We ran the study of a defect (r2SCAN, against HSE06's band edges) on gold replacing cadmium in β-CdP2 and found that its defect formation energy at mid-gap under the most favorable growth conditions is 0.46 eV.
When monoclinic C3 Ca2 N6 Zn1 (C2/m) (at 16 gigapascals) is calculated with HSE06+BSE, the EB of the lowest-lying direct exciton is 0.963 eV and the refractive index at 589 nm including excitonic effects is 2.047.